Computed values

ThRh4B4 in P42/nmc; r²SCAN; electric field gradient V_zz at B: -0.41 ×10²¹ V/m²; EFG asymmetry parameter η at the B site: 0.24; magnitude of the B quadrupole coupling constant: 0.403 MHz; highest NQR transition frequency for B: 0.203 MHz
SnBaTl8Te6 in I4/m, tetragonal; HSE06; calculated direct gap E_g^dir: 1.14 eV
In2TlLi3O6 in C2/m, monoclinic; r²SCAN; average electron effective mass: 0.37 m_e
In3AlPSb3 in P3m1; PBEsol; Debye temperature (elastic): 216.0 K
NiTlCsI4 in P21/m, monoclinic; r²SCAN+U+rVV10; cell volume per atom: 40.4 Å³/atom
C54 Al2Ru, Ga_Al, under the most favorable growth conditions for the defect; r²SCAN with HSE06 band edges; midgap formation energy: -0.02 eV
Cu2Sb-type manganese aluminum germanide in P4/nmm, tetragonal, Zn_Ge, on 1 of 8 sublattice sites; HSE06; DOS within ~0.4 eV of E_F: 0.270 states/eV per atom; spin polarization near E_F: -14.63 %; total magnetic moment per cell: 28.52 μB; largest local spin magnetic moment μ_spin: 3.880 μB
SnY6Se3S2 in C2/m, monoclinic; r²SCAN; yttrium 4d density of states at the Fermi energy per eV per yttrium atom: 0.55; tin 5s density of states at the Fermi energy per eV per tin atom: 0.004; tin 5p density of states at the Fermi energy per eV per tin atom: 0.12; selenium 4p density of states at the Fermi energy per eV per selenium atom: 0.061; sulfur 3p density of states at the Fermi energy per eV per sulfur atom: 0.042
Sn2Ag4Se5 in R-3m, rhombohedral; r²SCAN+rVV10; R at λ = 450 nm: 45 %; R at λ = 550 nm: 44 %; R at λ = 633 nm: 36 %; R at λ = 650 nm: 36 %
LaMg9Al3 in C2/m; r²SCAN; cell volume per atom: 22.1 Å³/atom
CrMgTl2F6 in I4/mmm, tetragonal; r²SCAN+U; valence-band effective DOS at 300 K: 7.4e+20 per cm³; spacing between the uppermost valence band and the next one of like spin: 0.98 eV; E_VBM − E_VBM(opposite spin): 2.74 eV
CoRbCsI4 in P21/m, monoclinic; r²SCAN+U+rVV10; d_NN(Co–I): 2.60 Å; d_NN(Rb–I): 3.64 Å; d_NN(Cs–I): 3.82 Å
alpha-vanadia in Pmmn, orthorhombic, Li_i; HSE06 (remark: further charges may be stable); E(+/0) - E_VBM: 2.68 eV; E_CBM - E(+/0): 0.58 eV
MnBa2N3 in Cmce, orthorhombic; HSE06; calculated direct gap E_g^dir: 1.55 eV
VMnAsO6 in P-31c, trigonal; r²SCAN+U; on-site magnetic moment m_Mn: 4.26 μB; on-site magnetic moment m_V: 0.17 μB
ZrTh2B6C3 in P6/mmm, hexagonal; r²SCAN; Re(ε) at 633 nm: 1.3; imaginary part of the dielectric function at 633 nm: 13